Formula, Symmetry, Method, Volume of the conventional unit cell (12 atoms) [Å³]
Cs2OsO3, P63/mmc, r²SCAN+rVV10, 326.2